1. orthorhombic ScAt₃ (No. 63): HSE06+D3(BJ) B0 18 GPa
2. rhombohedral ordered SrSi₀.₅Ge₀.₅H₆ (No. 166), (0001) in-plane biaxial strain of +2.4%: PBEsol strain-induced change in total energy 2.871 meV per atom, avg. in-plane stress (+ = tension) 2.098 GPa
3. Y2CdF8 (C2/m): r2SCAN electron density-of-states effective mass 0.81 m_0, conduction band effective density of states Nc at 300 K 1.8e+19 cm⁻³, energy separation to the next conduction band 2.50 eV, effective mass of a hole (m*h) 10 m_0, m*_DOS,h 12 m_0, VB effective density of states at 300 K 1e+21 cm⁻³
4. monoclinic Ag₂HgSnSeS₃ (No. 8), (110) face, top layer half a layer of Hg, then S, from the bulk band edges: r2SCAN+rVV10 VBM depth below vacuum 5.6 eV
5. YCo2B2 (I4/mmm): r2SCAN phonon energy at which the cumulative resistivity at 77 K reaches 50% of its total 19 meV
6. C17H13N3OS (P21/m): r2SCAN+rVV10 mean atoms-in-molecules (AIM) basin volume for C 9.5 Å3, mean atoms-in-molecules (AIM) basin volume for H 6.9 Å3, mean atoms-in-molecules (AIM) basin volume for O 14.4 Å3, mean atoms-in-molecules (AIM) basin volume for N 17.7 Å3, mean atoms-in-molecules (AIM) basin volume for S 24.7 Å3
7. monoclinic Sc₆AsN₂S₃ (No. 12): r2SCAN wavelength of the dip in reflectivity 460 nm, reflectance R(λ_dip) 23 %
8. orthorhombic Co₄Ni (No. 71): r2SCAN elastic stiffness constant C11 380 GPa, elastic stiffness constant C12 187 GPa, elastic stiffness constant C13 57.4 GPa, elastic stiffness constant C22 302 GPa, elastic stiffness constant C23 180 GPa, elastic stiffness constant C33 386 GPa
9. monoclinic La₂Nb₁₂W₃O₃₇ (No. 12), (001) face: PBEsol surface energy σ 0.7 J m⁻²
10. tetragonal MnSnN₂ (No. 122), lattice fixed to that of ZnSnN₂: PET-OMat-S (machine-learned potential) lowest optical phonon frequency at Γ (imaginary shown as negative) 127.9 1/cm
11. monoclinic SiSeS (No. 14), free carriers (electrons): HSE06 + SOC Seebeck coefficient α for a doping density of 1e+18/cm³ at 900 K -742 μV/K, Seebeck coefficient α for a doping density of 1e+19/cm³ at 900 K -544 μV/K, Seebeck coefficient α for a doping density of 1e+20/cm³ at 900 K -346 μV/K, Seebeck coefficient α for a doping density of 1e+21/cm³ at 900 K -153 μV/K
12. tetragonal Zr₂Ni₂Sn (No. 127): r2SCAN mean Bader charge on zirconium atoms 1.51 e, mean Bader charge on nickel atoms -1.20 e, mean Bader charge on tin atoms -0.61 e
13. tetragonal Rb₂BaAcF₈ (No. 119): r2SCAN V/N 21 Å³/atom
14. monoclinic SiS₂ (No. 14): rev-vdW-DF2 magnetic moment per atom 0.0 μ_B/atom
15. monoclinic Cu₃Sn(PO₄)₄ (No. 6), 119Sn Mössbauer effect: r2SCAN δIS (Sn, rel. to CaSnO₃ or SnO₂) -0.06 mm/s, quadrupole splitting ΔEQ of Sn -1.07 mm/s, Vzz at the Sn nucleus 12.9 ×10²¹ V/m², EFG asymmetry parameter η at the Sn site 0.04
16. TiCo4Ir (F-43m): r2SCAN imaginary part of the interband dielectric function at 0.5 eV 135, imaginary part of the interband dielectric function at 0.75 eV 88, imaginary part of the interband dielectric function at 1 eV 70, imaginary part of the interband dielectric function at 1.25 eV 39, imaginary part of the interband dielectric function at 1.5 eV 45, imaginary part of the interband dielectric function at 2 eV 27
17. AlO(OH) in bilayer form: r2SCAN+rVV10 (remark: this method failed a lab check: normal stiffness) interlayer normal stiffness 243 GPa/nm
18. 1L GeS contacted by Bi(0001): r2SCAN+rVV10 unrelaxed separation energy per unit area 0.349 J m⁻², interlayer spacing at the contact 3.087 Å, contact work function 4.151 eV, vacuum level change (sheet-covered minus bare surface) 0.166 eV
19. B2NAs (I-42d): PET-MAD-S 1.6 (machine-learned potential) V/N 9 Å³/atom
20. orthorhombic RbZnIF₂ (No. 63): r2SCAN+rVV10 4p orbital population per Rb atom (occupied states) 6.0, barycentre of the filled part of the Rb 4p band referenced to the valence band edge Ev -9.53 eV, 3d orbital population per Zn atom (occupied states) 10, barycentre of the filled part of the Zn 3d band referenced to the valence band edge Ev -5.14 eV, 5p orbital population per I atom (occupied states) 5.6, barycentre of the filled part of the I 5p band referenced to the valence band edge Ev -0.90 eV
21. rhombohedral MnIO₂ (No. 166): r2SCAN+U ωp 3.65 eV, root-mean-square Fermi velocity 5.40 ×10⁵ m/s, ρ0λ product 20.8 ×10⁻¹⁶ Ω m², lowest Drude plasma frequency 0.51 eV, largest principal value of ωp 4.46 eV, resistivity scaling figure of merit ρλ for the best axis 13.9 ×10⁻¹⁶ Ω m²
22. tetragonal Cu₃SbSe₄ (No. 121): r2SCAN ε1 at 633 nm 7.2, imaginary part of the relative permittivity at 633 nm 7.3
23. monoclinic Bi₂MnS₄ (No. 12), (312̄) face, top layer S, then Bi, S and BiS₂: r2SCAN energy of occupied surface states above the valence band maximum 0.16 eV, direction-averaged surface stress (tensile positive) 0.4 N/m
24. monoclinic Ca₂Sb₂O₂Se₃ (No. 12): r2SCAN (remark: elastically unstable) elastic stiffness constant C11 54.8 GPa, elastic stiffness constant C12 24.3 GPa, elastic stiffness constant C13 32.4 GPa, elastic stiffness constant C22 105 GPa, elastic stiffness constant C23 26.9 GPa, elastic stiffness constant C33 88.0 GPa